First-principles data

gallium aluminum arsenide GaAl₃As₄ (#215) by LDA → volume of the conventional unit cell 179.0 Å³, number of formula units Z 1
intermetallic PaTiTc₂ (#225) by r2SCAN → conventional cell volume 278.1 Å³, number of formula units Z 4
B₂AsBi (#115) by MS2 → volume of the conventional unit cell (Z = 1) 66.71 Å³, volume per atom 16.68 Å³
Mg2Zn3Cd3O8 (Pm) by r2SCAN → unit cell volume 214.8 Å³, number of formula units Z 1, volume per atom 13.43 Å³
diiron nitride (Fe₂N) (#58) by r2SCAN → cell volume (Z = 2) 60.06 Å³, volume per atom 10.01 Å³
sodium molybdenum bromide Na₂MoBr₆ (#148) by rVV10 → unit-cell volume (hexagonal axes, 27 atoms) 768.0 Å³
copper aluminum gallium oxide Cu₂AlGaO₄ (#44) by PET-OMat-S (machine-learned potential) → unit cell volume 345.5 Å³, number of atoms in the cell 32
barium iridium germanide BaIrGe (#129) by MACE-MPA-0 (machine-learned potential) → conventional cell volume 178.2 Å³, number of formula units Z 2
intermetallic MoRh₂Co (#63) by PBEsol → cell volume V (Z = 4) 207.3 Å³, volume per atom 12.96 Å³
magnesium zinc scandium sulfide Mg₁₁Zn₄ScS₁₆ (#139) by r2SCAN → volume of the conventional unit cell (Z = 2) 1117 Å³
Zr3S2Se2Te2 (P-3m1) by r²SCAN+D3(BJ) → volume of the unit cell (9 atoms) 236.9 Å³
titanium tantalum silicide Ti₂TaSi₆ (#21) by r²SCAN+D3(BJ) → cell volume 249.6 Å³, number of formula units Z 2